## CrGaV2O8 (space group C2/m)
B3PW91 results
remark: another spin order may be lower
total magnetic moment per formula unit: 3.0 μB

## Y2Ir6Be (space group Fm-3m)
r²SCAN results
total magnetic moment per formula unit: 0.00 μB

## CoPd2Al3 (space group P4/mmm)
r²SCAN results
total magnetic moment per formula unit: 0.00 μB

## In2ZrCl6 (space group Fm-3m)
rev-vdW-DF2 results
total magnetic moment per formula unit: 0.00 μB

## BiBrF2 (space group R3m)
vdW-DF-cx results
total magnetic moment per formula unit: 0.00 μB

## AgGa4S7 (space group Pmn2_1)
r²SCAN+rVV10 results
total magnetic moment per formula unit: 0.99 μB

## Cr12FeRu2 (space group I4/m)
TM results
remark: another spin order may be lower
total magnetic moment per formula unit: 2.33 μB

## HfMoO4 (space group P4/mmm)
vdW-DF-cx results
remark: not the ground state
total magnetic moment per formula unit: 2.00 μB

## Mg3NiSb (space group P2)
r²SCAN+rVV10 results
total magnetic moment per formula unit: 0.00 μB

## BiScTe3 (space group C2/c)
r²SCAN+D4 results
total magnetic moment per formula unit: 0.00 μB

## Ti12Pt2Au4C9 (space group C2/m)
r²SCAN results
total magnetic moment per formula unit: 0.00 μB

## GaAl3As4 (space group P-43m)
HSE results
total magnetic moment per formula unit: 0.00 μB